First-principles data

orthorhombic SrCa3Pd [Aem2]; r²SCAN; unit cell volume (20 atoms) 731.0 Å³
MgCoNi [Imma]; r²SCAN; unit cell volume 158.2 Å³; number of atoms in the cell 12; volume per atom 13.18 Å³
B11 TiAu; MACE-MPA-0 (machine-learned potential); unit cell volume (4 atoms) 67.37 Å³
cubic Cu6CdCl8 [Fm-3m]; PET-MAD-S 1.6 (machine-learned potential); unit cell volume (Z = 4) 1064 Å³
cubic HfGe5N8 [F-43m]; mBEEF; unit cell volume (56 atoms) 585.2 Å³
cubic MgTlH3 [Pm-3m]; PET-OMAD-S (machine-learned potential); unit cell volume (Z = 1) 62.78 Å³; volume per atom 12.56 Å³
trigonal Si5GeC6 [P31m]; PBEsol; unit cell volume 133.4 Å³; number of formula units Z 1
orthorhombic Cd2Zn3O5 [Cmc21]; r²SCAN; unit cell volume 1989 Å³; number of formula units Z 16; volume per atom 12.43 Å³
ZrWS3Te [P3m1]; optB88-vdW; unit cell volume (6 atoms) 134.8 Å³
Ba2MnF7 [C2/c]; r2SCAN+U; unit cell volume (40 atoms) 643.6 Å³
TlPbI3 [Cmcm]; PBEsol; unit cell volume (Z = 4) 793.2 Å³
rhombohedral thallium bismuth selenide [R-3m]; r2SCAN+rVV10; unit cell volume (hexagonal axes) 353.8 Å³; number of atoms in the cell 12
orthorhombic ZnPb3S2Se2 [Pmm2]; HSE06; unit cell volume 211.3 Å³; number of atoms in the cell 8
Na5LiO3 [P-1]; PBE; unit cell volume 251.8 Å³; number of formula units Z 2
Cs2ZnSn4 [Pmmn]; PBE; unit cell volume 562.5 Å³; number of atoms in the cell 14
hexagonal CsSc3O5 [P-6m2]; r2SCAN+rVV10; unit cell volume 125.3 Å³; number of atoms in the cell 9; volume per atom 13.92 Å³
tetragonal FeRh2Ga3 [P4/mmm]; r²SCAN; unit cell volume (Z = 1) 77.14 Å³; volume per atom 12.86 Å³
hexagonal cobalt(II) selenide [P63/mmc]; MACE-MPA-0 (machine-learned potential); unit cell volume 60.04 Å³; number of formula units Z 2; volume per atom 15.01 Å³
monoclinic ordered Cs0.5Li0.5CdCl3 [C2/c]; r2SCAN+rVV10; unit cell volume (40 atoms) 1302 Å³
CaMg2N2 [P-3m1]; PBEsol; unit cell volume 65.12 Å³; number of atoms in the cell 5
trigonal ordered BaAl0.75In0.25SnH [P3m1]; PBEsol; unit cell volume 381.7 Å³; number of atoms in the cell 16
monoclinic N4S5 [P21]; r2SCAN+D3(BJ)-ATM; unit cell volume (18 atoms) 355.1 Å³; volume per atom 19.73 Å³
trigonal HfZrCN [P3m1]; PET-OMAD-S (machine-learned potential); unit cell volume 48.19 Å³; number of formula units Z 1; volume per atom 12.05 Å³
monoclinic V2AgF8 [P21/c]; PBE+U; unit cell volume 346.5 Å³; number of atoms in the cell 22; volume per atom 15.75 Å³
monoclinic InGa2BAs3P [Cm]; PET-OMat-S (machine-learned potential); unit cell volume (Z = 2) 347.6 Å³
SrB2S4 [Cccm]; r²SCAN; unit cell volume 549.2 Å³; number of atoms in the cell 28; volume per atom 19.62 Å³
A15 Ta3Sb; r²SCAN; unit cell volume (8 atoms) 146.3 Å³; volume per atom 18.29 Å³
rhombohedral Sn4GeS3Te2 [R3m]; PET-OMAD-S (machine-learned potential); unit cell volume (hexagonal axes) 758.1 Å³; number of formula units Z 3; volume per atom 25.27 Å³
orthorhombic RhGaS [Pmn21]; HISS; unit cell volume 95.74 Å³; number of atoms in the cell 6
rhombohedral Na3ScCl6 [R-3]; LDA; unit cell volume (hexagonal axes, 30 atoms) 695.4 Å³; volume per atom 23.18 Å³
tetragonal Ti2TaMo5 [I4/mmm]; EAM (force field); unit cell volume 259.6 Å³; number of atoms in the cell 16; volume per atom 16.23 Å³
CoRuNi2Si2 [Pmn21]; MACE-MPA-0 (machine-learned potential); unit cell volume (Z = 2) 138.4 Å³